Simulation summary

Task: estimate the Boltzmann equation in r2SCAN+rVV10, with Cu's mass set to 27 result for Cu2AlBS4 (I-4) (temperature: 300, mass of: Cu, mass: 27.0).
Answer: κ<sub>l</sub>,avg (300 K, BTE, r2SCAN, mass of one element modified) 11.82 W/(m K), largest eigenvalue of κ<sub>lat</sub> (r2SCAN, phonon BTE, T = 300 K, one element's mass altered) 12.64 W/(m K), smallest principal component of the lattice thermal conductivity tensor at 300 K from the Boltzmann transport equation with r²SCAN and a modified mass for one element 11.40 W/(m K), lattice thermal conductivity anisotropy κ<sub>max</sub>/κ<sub>min</sub> at 300 K with one element's mass changed (BTE, r2SCAN) 1.11, mean phonon thermal conductivity of the isotopically pure crystal at 300 K from the Boltzmann transport equation in r2SCAN, with the mass of one element altered 11.89 W/(m K) and mean fractional linewidth ⟨Γ/ω⟩ at T = 300 K from the phonon BTE (r2SCAN, one element assigned a different mass) 1.70 %